{"compound": "L10 NiPt", "system": "(100) surface plane", "method": "r2SCAN", "surface energy [J/m2]": 1.99}
{"compound": "Mg8Ga11Sn8As27 (magnesium gallium tin arsenide)", "space_group": "I-4", "system": "(213) surface plane", "method": "r2SCAN", "remark": "may be polar", "surface energy [J/m2]": 0.72}
{"compound": "Ta-W compound TaW3", "space_group": "Immm", "system": "(010) surface plane, t_film = 4.5 Å", "method": "PBEsol", "surface energy [J/m2]": 3.33}
{"compound": "GeSiB39As39", "space_group": "Pmm2", "system": "(011) surface plane", "method": "r2SCAN", "remark": "may be polar", "surface energy [J/m2]": 1.96}
{"compound": "Sr3Al2O6", "space_group": "I4/mmm", "system": "(105) surface, ending in O over O", "method": "r2SCAN", "surface energy [J/m2]": 1.31}
{"compound": "NaNbO3 (sodium niobium oxide)", "space_group": "Pna21", "system": "(110) surface plane", "method": "r2SCAN", "surface energy [J/m2]": 0.93}
{"compound": "CuGe2As3", "space_group": "Cc", "system": "(13-1) surface", "method": "r²SCAN+rVV10", "surface energy [J/m2]": 0.85}
{"compound": "Pb3SeTe2", "space_group": "P4/nmm", "system": "(110) surface plane, t_film = 9.6 Å", "method": "SCAN+rVV10", "remark": "doubtful: it includes the strain energy of another functional's geometry", "surface energy [J/m2]": 0.25}